Computed values

r2SCAN+rVV10 run on Y4SnSe2S (Imma) finished: D(EF) = 0.31 per eV per atom
r2SCAN run on LaBS3 (Pna21), T/K = 600 finished: a-axis lattice thermal conductivity of a single 100 nm grain = 0.56 W/(m K), intragranular κ_lat along the b axis (grain size 100 nm) = 0.78 W/(m K), lattice contribution to the thermal conductivity along c within one grain of size 100 nm = 0.98 W/(m K)
r2SCAN run on Ti6Ga2C(111) slab (Fm-3m), 14.0-Å-thick slab finished: density of electronic states g(E) within roughly 0.2 eV on either side of the Fermi level = 0.784 states/eV per atom, largest on-site spin moment = 0.846 Bohr magnetons
r2SCAN+rVV10 run on monoclinic TaS3(10-1) slab (P21/m), terminated by S over 2 S finished: electron work function = 4.87 eV
MS0 run on SnGeSi10 (P3m1) finished: directionally averaged hole effective mass (harmonic mean) = 0.275 m_e
r2SCAN run on Ca3Cu4Zn4 (I-43m) finished: absorption cross section per unit volume of a small sphere in water from 400 to 700 nm = 29 μm²/μm³, absorption cross section per unit volume of a small sphere in water from 700 to 1350 nm = 3.2 μm²/μm³
r2SCAN run on CuAl2Cr3Se8 (R3m), at 300 K finished: frequency at 50% cumulative lattice thermal conductivity for 100 nm grains = 59 1/cm, frequency at 90% cumulative lattice thermal conductivity for 100 nm grains = 127 1/cm
AM05 run on La4Ni3Sb8 (Fmm2), neutral Ni vacancy (site 1 of 2), 30-atom cell, from the pure elements (remark: doubtful: it includes the strain energy of another functional's geometry) finished: formation enthalpy = 0.67 eV
r2SCAN run on GdZr2F11 (Ibam) finished: Vzz at the Gd nucleus = 11.8 ×10²¹ V/m², (Vxx − Vyy)/Vzz at the Gd site = 0.24, Gd quadrupolar coupling constant CQ (absolute value) = 363 MHz, highest Gd NQR frequency = 183 MHz, Vzz at the Zr nucleus = -6.41 ×10²¹ V/m², (Vxx − Vyy)/Vzz at the Zr site = 0.18
r2SCAN run on AgZnPdF6 (C2/c), T/K = 300 finished: lattice contribution to the thermal conductivity = 1.4 W/(m K), phonon thermal conductivity of the isotopically pure crystal = 1.4 W/(m K), lattice thermal conductivity of a polycrystal with 100 nm grains = 1.3 W/(m K), lattice thermal diffusivity αL = 0.54 mm²/s, CV per unit volume = 2.59 MJ/(m³ K), anharmonic phonon linewidth as a percentage of phonon frequency (weighted by heat capacity) = 5.6
r2SCAN+rVV10 run on amorphous Ge35Se48Te17 (remark: a learned potential made the glass; its conductivities tend to be high) finished: amorphous limit of thermal conductivity (Cahill–Pohl) at 300 K = 0.28 W/(m K), high-temperature amorphous limit of thermal conductivity (Cahill–Pohl) = 0.28 W/(m K), speed of sound (longitudinal) = 2.37 km s⁻¹, transverse acoustic velocity = 1.30 km s⁻¹
r2SCAN run on Li6Nb2O7(1-20) slab (P-1), terminated by Li over Li4Nb2O7 finished: tensile surface stress τ averaged over in-plane directions = 1.3 N/m
r2SCAN+U run on MnGe(SO4)3 (R3c) finished: ΔHf = -1.62 eV/atom
r2SCAN run on Ca8Mg2Pd (C2/m) finished: elastic constant C46 = 3.2 GPa
r2SCAN+U run on MnF3 (C2/c), T/K = 600 finished: lattice thermal conductivity along the a axis = 2.4 W/(m K), lattice thermal conductivity κl in the b direction = 1.9 W/(m K), LTC along the c-axis = 2.6 W/(m K)
r2SCAN with HSE06 band edges run on antifluorite Be2C, Mg_Be, in the growth environment that most promotes this defect finished: ΔHf (EF = E_VBM + Eg/2) = 2.45 eV
r2SCAN+D3(BJ) run on AsSeCl (P3m1) finished: directionally averaged hole effective mass (harmonic mean) = 0.850 m_e
HSE06 with spin–orbit coupling run on gamma-GeSe (P63mc), holes finished: maximum power factor per unit relaxation time (PF/τ) at 300 K = 4.4 ×10¹⁰ W/(m K² s), maximum power factor per unit relaxation time (PF/τ) at 600 K = 11 ×10¹⁰ W/(m K² s), maximum power factor per unit relaxation time (PF/τ) at 900 K = 18 ×10¹⁰ W/(m K² s)
PET-MAD-S 1.6 (machine-learned potential) run on NiSn (P63/mmc), uniaxial [0001] strain of +0.75% finished: wavenumber of the lowest-lying optical phonon at the Brillouin zone centre (negative if imaginary) = 134.6 1/cm
r2SCAN run on CuZn2Ga8 (P4/mmm) (remark: elastically unstable) finished: elastic constant C11 = 84.3 GPa, elastic constant C12 = 66.1 GPa, elastic constant C13 = 58.4 GPa, elastic constant C33 = 96.0 GPa, elastic constant C44 = -6.6 GPa, elastic constant C66 = 11.7 GPa
MACE-MPA-0 (machine-learned potential) run on In3Ga2P2Sb3 (C2), (010) in-plane biaxial strain of +1.6% finished: wavenumber of the lowest-lying optical phonon at the Brillouin zone centre (negative if imaginary) = 59.84 1/cm
r2SCAN run on La2RhIrP2O2 (P-4m2) finished: La 5d orbital occupancy per atom = 1.4, normalized first moment of the occupied La 5d projected density of states about EF = -4.53 eV, La 4f orbital occupancy per atom = 0.2, normalized first moment of the occupied La 4f projected density of states about EF = -3.62 eV, Rh 4d orbital occupancy per atom = 8.1, normalized first moment of the occupied Rh 4d projected density of states about EF = -3.94 eV
HSE06 run on m-HfO2, Al_Hf–Cu_i center finished: pairing energy for EF at midgap (positive if bound) = 1.14 eV, pairing energy for EF at the CBM (positive if bound) = 0.32 eV, pairing energy for neutral pair from neutral constituents (positive if bound) = 5.30 eV
HSE06 run on Cs3LaSm2S6 (C2/m) (remark: 4f levels left out) finished: computed band-gap energy = 3.11 eV
r2SCAN+rVV10 with HSE06 band edges run on MoS2 (P63/mmc), V_S, in the growth environment that most promotes this defect (remark: The perfect crystal gains by a distortion that a defect or a carrier set off in another calculation, so it is probably unstable at 0 K, and these numbers are for the undistorted form) finished: formation energy at the VBM for charge state 0 = 1.64 eV, formation energy at the VBM for charge state -1 = 3.00 eV, formation energy at the VBM for charge state -2 = 4.71 eV
DD-RSH-CAM run on Rb2TbYO4 (P-3m1), O vacancy, site 2d at 1/3 2/3 0.59 (remark: further charges may be stable; 4f levels left out) finished: (+2/+1) charge transition level above the VBM = 3.59 eV, (+2/+1) charge transition level below the CBM = 3.33 eV, (+1/0) charge transition level above the VBM = 5.18 eV, donor ionization energy (+1/0) = 1.74 eV
r2SCAN run on K2Na2Sm4Nb2O13 (C2/c) finished: conduction-band effective mass = 21.00 m_e
r2SCAN run on Mg2HfZr4 (Cmmm) finished: average Mg Bader charge = 0.47 e, average Hf Bader charge = -0.34 e, average Zr Bader charge = -0.15 e
r2SCAN+rVV10 run on C4H14Cl2N2 (P21/c) finished: Vzz at the N nucleus = 1.66 ×10²¹ V/m², (Vxx − Vyy)/Vzz at the N site = 0.22, N quadrupolar coupling constant CQ (absolute value) = 0.819 MHz, highest N NQR frequency = 0.659 MHz, Vzz at the Cl nucleus = -1.70 ×10²¹ V/m², (Vxx − Vyy)/Vzz at the Cl site = 0.71
r2SCAN run on La2Pd2AsPO2 (P4mm) finished: incompressibility = 94 GPa
r2SCAN+U run on BaSr2Fe2O6 (I4/mmm), T/K = 600 finished: percentage ratio of third-order to harmonic forces under classical thermal sampling = 22, four-phonon scattering as a percentage of all scattering of heat-carrying phonons = 17, coherence contribution to lattice thermal conductivity in percent = 22
mBEEF run on Ca3Cu2Ga (P4/mmm) finished: density of electronic states g(E) within roughly 0.2 eV on either side of the Fermi level = 0.626 states/eV per atom